BaNi2Al9 [P6/mmm]
functional: DFT (r2SCAN)
intraband plasma frequency: 3.95 eV
Fermi velocity v_F (rms): 5.78 ×10⁵ m/s
ρ_0 × λ: 19.7 ×10⁻¹⁶ Ω m²
minimum unscreened plasma frequency: 3.77 eV
maximum Drude plasma frequency: 4.30 eV
resistivity–mean free path product along the best axis: 16.8 ×10⁻¹⁶ Ω m²

Ir3MgCa2 [P6_3/mmc]
functional: DFT (r2SCAN)
intraband plasma frequency: 3.07 eV
Fermi velocity v_F (rms): 2.64 ×10⁵ m/s
ρ_0 × λ: 16.2 ×10⁻¹⁶ Ω m²
minimum unscreened plasma frequency: 1.57 eV
maximum Drude plasma frequency: 3.59 eV
resistivity–mean free path product along the best axis: 12.0 ×10⁻¹⁶ Ω m²

Ag2BaCl6 [Immm]
functional: r2SCAN+rVV10
intraband plasma frequency: 2.55 eV
Fermi velocity v_F (rms): 4.47 ×10⁵ m/s
ρ_0 × λ: 34.9 ×10⁻¹⁶ Ω m²
minimum unscreened plasma frequency: 1.68 eV
maximum Drude plasma frequency: 3.37 eV
resistivity–mean free path product along the best axis: 21.1 ×10⁻¹⁶ Ω m²

InSc5 [Cmmm]
functional: DFT (r2SCAN)
intraband plasma frequency: 1.43 eV
Fermi velocity v_F (rms): 1.86 ×10⁵ m/s
ρ_0 × λ: 48.4 ×10⁻¹⁶ Ω m²
minimum unscreened plasma frequency: 1.23 eV
maximum Drude plasma frequency: 1.56 eV
resistivity–mean free path product along the best axis: 43.8 ×10⁻¹⁶ Ω m²